Simulation summary

Formula, Symmetry, System, Functional, Remark, Result
ZrTaGe2, P4/mmm, -, r²SCAN, -, lowest optical-branch frequency at the BZ center (negative for an imaginary mode) 80.64 cm⁻¹; ab-plane electron-phonon resistivity at 300 K 59.21 uOhm cm; c-axis electron-phonon resistivity at 300 K 38.63 uOhm cm; λ 0.810; electron mean free path at 300 K 3.272 nm
WMoS3Te, P3m1, "Sb_W defect, under -1.5% of biaxial strain in the (0001) plane (on the ordered crystal's own axes), 1 in 4", GGA-PBE, -, calculated HOMO-LUMO gap 0.000 eV
ScAlN2, P4/mmm, "-1.5% uniaxial strain along [110], other dimensions held", DFT-LDA, -, mh* (harmonic average over directions) 0.251 m0
K2SeBr6, Fm-3m, -, HSE, -, calculated minimum vertical gap between the valence and conduction bands 2.64 eV
Sc2RuGa, Fm-3m, -, GGA-PBE, -, magnetization M 0.0 μ_B/atom
germanium containing 10^19.92 Ga atoms/cm³ and 10^20 Sn atoms/cm³ as grown in a 10^−6 bar hydrogen ambient at 900 °C, -, -, r2SCAN, -, log₁₀ of the free-hole density nh in cm⁻³ 19.92; acceptor depth 0.00847 eV; solute supersaturation Δμ -0.376 eV
Pa2O2N, P-3m1, -, r²SCAN, -, magnetization M 0.0 μ_B/atom
Zr3O3N2, Cmcm, -, HSE, -, calculated minimum vertical gap between the valence and conduction bands 4.21 eV
YMgPd2, Fm-3m, "wavelength: 633, thickness: 10", GGA-PBEsol, -, minimum plasma energy over polarizations 6.19 eV; R at 633 nm 55 %; LSPR quality factor −ε′/ε″ (λ = 633 nm) 0.65; lightness index L* 75; redness (a*) 1; CIELAB b* 21
Ba3GeO, Pnma, (100) surface, r2SCAN+rVV10, -, surface energy 0.6 J m-2
AlN, -, -, r²SCAN, -, mh* (harmonic average over directions) 0.699 m0
3R-AgRhO2, -, temperature: 300, r²SCAN, -, "κL along the highest-κ direction at 300 K (r2SCAN, BTE) 72.22 W/(m K); 300 K lattice thermal conductivity (LTC) in the lowest-κ direction from r2SCAN Boltzmann transport calculations 39.04 W/(m K); highest-to-lowest directional ratio of lattice thermal conductivity κl at 300 K obtained by solving the BTE with r2SCAN force constants 1.85; mean κ_lat at 300 K with no phonon–isotope scattering (r2SCAN phonon BTE) 61.77 W/(m K); average frequency-normalised phonon linewidth at 300 K (Boltzmann transport, r2SCAN) 0.7 %; coherence fraction κC/(κP + κC) at 300 K from r2SCAN BTE calculations 0.0 %"
CuIr, P4/mmm, -, r²SCAN, doubtful: it includes the strain energy of another functional's geometry, E_f 0.3 eV atom⁻¹
GaBAsSb, R3m, -, MACE-MPA-0 (machine-learned potential), -, lowest optical-branch frequency at the BZ center (negative for an imaginary mode) 71.61 cm⁻¹
Mg3In2, R-3m, -, PET-OMAD-S (machine-learned potential), -, elastic constant C11 52.54 GPa; elastic constant C12 34.11 GPa; elastic constant C13 28.04 GPa; elastic constant C33 63.61 GPa; elastic constant C44 -0.15 GPa
CaHg2F6, I4/mmm, -, r2SCAN+rVV10, -, calculated energy band gap 2.4 eV